Simulation summary

r2SCAN gives GaAlB<sub>2</sub>As<sub>3</sub>P in Pm, monoclinic a cell volume (Z = 1) of 141.0 Å³.
SevenNet-l3i5 (machine-learned potential) predicts that Ba3PbS4O12 in Pm has a volume of the conventional unit cell (Z = 1) of 336.7 Å³.
HSE06 gives VCuAu<sub>2</sub> in I-4m2, tetragonal (remark: not the ground state; doubtful: the cell isn't fully relaxed) a conventional cell volume (Z = 2) of 127.0 Å³.
PET-OMat-S (machine-learned potential) gives MgZn2S2Se in P3m1 a unit cell volume (Z = 1) of 133.9 Å³.
r²SCAN+U gives CsPu2Br6 in P-31m a unit cell volume of 403.3 Å³, a number of atoms in the cell of 9 and a volume per atom of 44.81 Å³.
PBE predicts that AlB2-type NbB2 in P6/mmm has a unit cell volume (Z = 1) of 28.13 Å³.
r²SCAN+D3(BJ) gives Pt4S3Se5 in Cm a unit cell volume of 482.6 Å³ and a number of formula units Z of 2.
PBEsol gives T′-La<sub>2</sub>PdO<sub>4</sub> in I4/mmm, tetragonal a volume of the unit cell (14 atoms) of 200.8 Å³.
r²SCAN+SOC gives Ca2Rh3Zn in R-3m a unit cell volume (hexagonal axes, 18 atoms) of 317.4 Å³.
r2SCAN predicts that TaWTi in Amm2, orthorhombic has a unit-cell volume of 201.4 Å³, a number of atoms in the cell of 12 and a volume per atom of 16.78 Å³.
r2SCAN gives Sc<sub>6</sub>Ir<sub>12</sub>Ga<sub>2</sub>Al<sub>3</sub>Sn in P4/mmm, tetragonal a conventional cell volume (Z = 1) of 365.8 Å³.
PET-MAD-S 1.6 (machine-learned potential) gives Rb<sub>4</sub>SrMgZn<sub>2</sub>F<sub>12</sub> in I4/mmm, tetragonal a unit cell volume (Z = 2) of 611.2 Å³ and a volume per atom of 15.28 Å³.
PBEsol gives ZrSiC2 in P3m1 a unit cell volume (Z = 7) of 368.1 Å³.
PBEsol gives Au<sub>5</sub>CuNi<sub>3</sub> in Fmm2, orthorhombic a cell volume of 511.7 Å³, a number of atoms in the cell of 36 and a volume per atom of 14.21 Å³.
rigid-ion Morse (force field) predicts that ScMg3AlO6 in R3m has a unit cell volume (hexagonal axes, 33 atoms) of 370.4 Å³.
r²SCAN+rVV10 predicts that RbAg2As in P4/nmm has a unit cell volume (Z = 2) of 227.0 Å³.
r²SCAN+U predicts that BaHo2CuO5 in Pnma has a volume of the conventional unit cell of 484.9 Å³ and a number of atoms in the cell of 36.
PET-OMat-S (machine-learned potential) predicts that In2GaAlN4 in Aem2 has a conventional cell volume (32 atoms) of 429.7 Å³ and a volume per atom of 13.43 Å³.
PBEsol gives In<sub>4</sub>GaSb<sub>3</sub>N<sub>2</sub> in Imm2, orthorhombic a volume of the conventional unit cell (20 atoms) of 478.0 Å³ and a volume per atom of 23.90 Å³.
r2SCAN predicts that ZrTi<sub>2</sub>InB in P4/mmm, tetragonal has a unit-cell volume of 87.54 Å³ and a number of formula units Z of 1.
r2SCAN gives BaZnInGa<sub>2</sub> in Imm2, orthorhombic a conventional cell volume (Z = 2) of 238.0 Å³.
PET-OMAD-S (machine-learned potential) predicts that GaAl2PAs2 in Imm2 has a unit-cell volume (Z = 2) of 263.5 Å³.
r²SCAN0 gives Li<sub>2</sub>WO<sub>4</sub> in R-3, rhombohedral a cell volume V (hexagonal axes, 126 atoms) of 1673 Å³ and a volume per atom of 13.28 Å³.
r²SCAN+rVV10 predicts that CuGeAsS in R3m has a cell volume V (hexagonal axes) of 237.6 Å³, a number of atoms in the cell of 12 and a volume per atom of 19.80 Å³.